KCaCd2F8 (space group Pmmm, orthorhombic) was studied in r2SCAN, where its conduction-band effective mass equals 2.70 m₀.

Within r²SCAN+U+rVV10, Na5TiCl8 (space group Cmmm) is found to have a conduction-band effective mass of 12.00 m₀.